DFT results

compound & symmetry & theory & result \\
\hline
Ti$_{3}$HfSi$_{3}$Ge & Pm & MACE-MPA-0 (machine-learned potential) & volume of the conventional unit cell 125.4 Å³; number of atoms in the cell 8 \\
Mn2Pd3Au3 & Pmmm & HSE & cell volume V 128.5 Å³; number of formula units Z 1; volume per atom 16.06 Å³ \\
TaOF$_{2}$ & P4/mmm & MACE-MPA-0 (machine-learned potential) & volume of the unit cell (Z = 1) 67.73 Å³ \\
Al$_{2}$NbTi$_{3}$C$_{2}$ & P3m1 & r²SCAN & unit-cell volume (8 atoms) 112.1 Å³ \\
Sc$_{3}$AlB$_{4}$O$_{12}$ & R32 & GGA-PBE & unit-cell volume (hexagonal axes, 60 atoms) 597.6 Å³ \\
In$_{2}$SeS & Pmn2$_{1}$ & r²SCAN & unit cell volume 211.0 Å³; number of formula units Z 2 \\
PbCdTe2 & P3m1 & PBE+D3 & unit cell volume 162.2 Å³; number of atoms in the cell 4 \\
BiSr$_{2}$H & P4/nmm & r²SCAN & unit cell volume (Z = 2) 226.2 Å³ \\
B$_{3}$Al$_{5}$As$_{3}$Sb$_{5}$ & R3m & r²SCAN & volume of the unit cell (hexagonal axes) 1101 Å³; number of formula units Z 3 \\
NbZrN$_{2}$ & P$\bar{6}$m2 & GGA-PBE & cell volume V 45.14 Å³; number of atoms in the cell 4 \\
PdNdSb & P6$_{3}$/mmc & r²SCAN & cell volume 146.5 Å³; number of atoms in the cell 6 \\
In$_{2}$S & P6$_{3}$/mmc & r2SCAN+rVV10 & conventional cell volume 151.0 Å³; number of formula units Z 2; volume per atom 25.17 Å³ \\